Simulation summary

Nb1 Ni1 Ta1 (Fmmm, no. 69) was studied in GGA-PBEsol, where its volume equals 15 Å³/atom. Within r2SCAN+rVV10 shifted to the HSE06 gap, C$_{18}$H$_{18}$N$_2$O$_6$ (P$\bar{1}$, no. 2) is found to have an onset of direct absorption at 1 per μm of 4.32 eV, a calculated onset above band gap of 0.29 eV, an onset of direct absorption at 10 per μm of 4.75 eV, a direct absorption at 589 nm of 0.00 per μm and an efficiency of an ideal solar cell 0.5 μm thick by direct absorption of 0.0 %. SmSnO (P4/nmm) (on the lattice of LuSnO) was studied in HSE12s, where its calculated band gap equals 0.0 eV. Within HSE, Au1 Rh7 (Fm$\bar{3}$m, no. 225) is found to have a Poisson's ratio (Hill average) of 0.301, a longitudinal speed of sound in a polycrystal of 5.616 km/s, a transverse speed of sound in a polycrystal of 2.997 km/s and an elastic Debye temperature of 413.8 K. Within GGA-PBEsol, Fe1 Hf2 Ti3 (R$\bar{3}$m, no. 166) is found to have a density of states within about 0.2 eV of the Fermi level of 1.028 states/eV per atom. non-crystalline In$_{0.85}$Si$_{0.15}$O$_x$ was studied in r2SCAN+rVV10 (remark: a learned potential made the glass; this method failed its lab check; its conductivities tend to be low), where its Allen-Feldman thermal conductivity at 300 K equals 0.712 W/(m K) and its thermal diffusivity at 300 K equals 0.298 mm²/s. Within r²SCAN, Ir1 Mo2 V5 (I4/mmm, no. 139) is found to have an absorption of a small sphere in water (400 to 700 nm) of 9.2 μm²/μm³ and an absorption of a small sphere in water (700 to 1350 nm) of 3.4 μm²/μm³. Ag1 As1 Cu1 O4 (I$\bar{4}$, no. 82) was studied in HISS (remark: doubtful: it relaxed to a cell whose proportions differ from the given one's by over 8%), where its elastic Debye temperature equals 291.0 K. The point defect Vac$_{\mathrm{Mg}}$ in Mg1 Se4 Zn3 (P$\bar{4}$3m, no. 215) (in the growth that favours it most) was studied in r2SCAN with HSE06 band edges (remark: further charges may be stable), where its formation energy with Fermi level in mid gap equals 1.31 eV. Within r2SCAN + SOC, holes in O6 Pb1 V2 (C2/m, no. 12) is found to have a Seebeck coefficient at 600 K (doping 1e+18 per cm³) of 761 μV/K, a Seebeck coefficient at 600 K (doping 1e+19 per cm³) of 563 μV/K, a Seebeck coefficient at 600 K (doping 1e+20 per cm³) of 364 μV/K and a Seebeck coefficient at 600 K (doping 1e+21 per cm³) of 166 μV/K. Within r2SCAN+rVV10, P6$_3$/mmc RhTe (10$\bar{1}$0)/Ibam Ba$_2$ZnAs$_2$ (010) is found to have a shortest distance across of 3.31 Å and an interface dipole of 2.06 eV. Within r2SCAN+rVV10, P$\bar{4}$m2 AlInAs$_2$ (100) [zincblende (110)]/I$\bar{4}$2d CdGeAs$_2$ (110) is found to have a work of separation of 1.59 J/m², a shortest distance across of 2.42 Å and an interface dipole of 0.09 eV. Rh1 Ta5 (P4/mmm, no. 123) (-2% biaxial strain in the (001) plane) was studied in HSE (remark: doubtful), where its energy relative to the unstrained cell equals 12.93 meV/atom. Within r²SCAN, Al3 Hf2 Si2 (C2/m, no. 12) is found to have a shear modulus of 65.6 GPa, a Young's modulus of 169 GPa, a Poisson ratio of 0.29, a density of 7.18 g/cm³, a hydrostatic bulk modulus of 130 GPa and a universal anisotropy index of 0.66. Within r²SCAN, Eu5 H1 Si3 (I422, no. 97) is found to have a field gradient Vzz (H) of 0.06 ×10²¹ V/m², a field gradient's asymmetry (H) of 0.14, a quadrupole coupling size (H) of 0.0039 MHz and a highest NQR line (H) of 0.0031 MHz. Within HSE, S5 Sn1 Tb2 (Pbam, no. 55) is found to have a undoped conductivity over relaxation time (600 K) of 0.00073 ×10¹⁸ per Ω m s and a undoped conductivity over relaxation time (900 K) of 0.028 ×10¹⁸ per Ω m s. Within r2SCAN+U+rVV10, F6 H8 Mn1 N2 (P6$_3$mc, no. 186) is found to have an effective density of valence states at 300 K of 4.2e+21 per cm³, a distance to the next valence band of its spin of 0.00 eV and a distance to the valence top of the other spin of 0.23 eV. Au1 Sb4 (P2$_1$/c, no. 14) was studied in r2SCAN+rVV10, where its resistivity times mean free path along worst axis equals 26.5 ×10⁻¹⁶ Ω m². Within r2SCAN+rVV10, Cu1 S4 Ta2 (P3m1, no. 156) is found to have a bulk modulus of 73 GPa. Within GW (G0W0 from r2SCAN), Ba5TeS4 (C2/m) is found to have a calculated band gap of 3.2 eV. Within r2SCAN+rVV10, a (001) slab of Hf1 Se3 Tl2 (P2$_1$/m, no. 11) (half a plane of Tl termination above Se) is found to have a surface energy of 0.2 J/m2. Within r²SCAN, LaWBO6 (P21) (remark: signs depend on the cell's orientation) is found to have an electrons' part of the Pockels coefficient (r61) of -0.36 pm/V, an electrons' part of the Pockels coefficient (r22) of 0.06 pm/V, an electrons' part of the Pockels coefficient (r12) of -0.37 pm/V, an electrons' part of the Pockels coefficient (r43) of -0.20 pm/V, an electrons' part of the Pockels coefficient (r41) of 0.11 pm/V and an electrons' part of the Pockels coefficient (r63) of 0.11 pm/V. Within r²SCAN, LaPt4B (P6/mmm) is found to have a bulk modulus of 192 GPa. Within r²SCAN, Ag2 Pt1 Y3 (P$\bar{3}$m1, no. 164) is found to have an absorption of a small sphere in water (400 to 700 nm) of 33 μm²/μm³ and an absorption of a small sphere in water (700 to 1350 nm) of 5.9 μm²/μm³.